DFT results

r2SCAN meta-GGA predicts that Ga3 Ni2 Y1 (space group P6/mmm, no. 191) has a spectral extent of optical hyperbolicity of 0.00 eV and an average interband ε₂ between 800 and 2500 nm of 40. r2SCAN meta-GGA gives Ag4 Al1 Ga2 (space group P-1, no. 2) a spectral extent of optical hyperbolicity of 0.00 eV and an average interband ε₂ between 800 and 2500 nm of 53. r2SCAN meta-GGA predicts that In2 La1 Sn2 (space group Cmcm, no. 63) has a spectral extent of optical hyperbolicity of 0.00 eV and an average interband ε₂ between 800 and 2500 nm of 65. r2SCAN meta-GGA gives Ca3 Rh8 Sc1 (space group R3m, no. 160) a spectral extent of optical hyperbolicity of 0.00 eV and an average interband ε₂ between 800 and 2500 nm of 53. r2SCAN meta-GGA predicts that Mg3Pt4In (space group I4/mmm) has a spectral extent of optical hyperbolicity of 0.00 eV and an average interband ε₂ between 800 and 2500 nm of 21. r2SCAN meta-GGA predicts that Ca1 Sr2 Zn3 (space group P4/mmm, no. 123) has a spectral extent of optical hyperbolicity of 0.00 eV and an average interband ε₂ between 800 and 2500 nm of 23. r2SCAN meta-GGA predicts that Ir1 Mg3 Zn2 (space group P2/m, no. 10) has a spectral extent of optical hyperbolicity of 0.00 eV and an average interband ε₂ between 800 and 2500 nm of 46. r2SCAN meta-GGA gives La5Ru2Ag (space group I4/mcm) a spectral extent of optical hyperbolicity of 0.00 eV and an average interband ε₂ between 800 and 2500 nm of 49. r2SCAN meta-GGA gives Cu8 In1 Y3 (space group R3m, no. 160) a spectral extent of optical hyperbolicity of 0.00 eV and an average interband ε₂ between 800 and 2500 nm of 48. r2SCAN meta-GGA predicts that Co1 Hf3 Te2 Ti3 (space group P-62m, no. 189) has a spectral extent of optical hyperbolicity of 0.07 eV and an average interband ε₂ between 800 and 2500 nm of 37. r2SCAN meta-GGA gives LaPd2Ga2 (space group P4/nmm) a spectral extent of optical hyperbolicity of 0.00 eV and an average interband ε₂ between 800 and 2500 nm of 43. r2SCAN meta-GGA gives Cu1 La1 Zr2 (space group P4mm, no. 99) a spectral extent of optical hyperbolicity of 0.00 eV and an average interband ε₂ between 800 and 2500 nm of 57.